Simulation summary

Sr₂PtAu (space group No. 38) by r²SCAN => interband ε2 (0.5 eV) 3.5, interband ε2 (0.75 eV) 6.4, interband ε2 (1 eV) 9.2, interband ε2 (1.25 eV) 5.0, interband ε2 (1.5 eV) 9.3, interband ε2 (2 eV) 12
GeGaAsS (space group No. 156) by LDA => volume 22.0 Å³/atom
olivine-type Ca₂SiS₄, calcium–silicon anti-site defect pair, charge: 0 by r²SCAN => energy to exchange two nearby atoms 3.41 eV
Al₂SnO₄ (space group No. 40), at 600 kelvin by r²SCAN => lattice thermal conductivity (a) 2.7 W/(m K), lattice thermal conductivity (b) 2.9 W/(m K), lattice thermal conductivity (c) 2.7 W/(m K)